First-principles data

Crystal	Space group	Functional	Remark	Result
Ag2InGaTe2Se2	C2	HSE06+D3	-	net magnetic moment 0.00 μB/formula unit
TbPtP	F-43m	PBEsol	another spin order may be lower	magnetic moment 6.00 μB per formula unit
LaBiO3	R-3m	r2SCAN+U	-	magnetic moment 0.00 μB/formula unit
Y3PdAl3Ge2	P-62m	r2SCAN	-	magnetic moment per formula unit 0.00 μB
Li2PdGa	F-43m	r2SCAN+rVV10	-	total magnetization per formula unit 0.00 Bohr magnetons
Sr2MnBr6	P21/c	r2SCAN+U+rVV10	-	net moment 0.00 μB/formula unit
Co2PdZn2	P4/nmm	r2SCAN	the magnetic order is undecided	total magnetic moment per formula unit 3.66 μB
BaYSnP3	Pnma	r2SCAN+rVV10	-	magnetic moment per formula unit 0.00 μB
RbAsCl6	R-3	rev-vdW-DF2	-	magnetic moment per formula unit 0.00 μB
W2Co3Si Laves phase	-	r2SCAN	the magnetic order is undecided	total magnetic moment 0.76 μB/formula unit
PtGa2Te2	R-3m	r2SCAN	-	net magnetic moment 0.00 μB per formula unit
LuAl2Te2S2	R-3m	HSE06+D3	-	magnetic moment 0.00 μB per formula unit
MnAl2	P6/mmm	PBEsol	not the ground state	magnetic moment 1.47 μB/formula unit
SrInGa	P63/mmc	r2SCAN	-	total spin moment per formula unit 0.00 μB
Mn3Co2Ge5	Pmmm	r2SCAN	-	magnetic moment per formula unit 0.00 μB
Mn3Co4Pt	Amm2	r2SCAN	-	total magnetization per formula unit 10.22 Bohr magnetons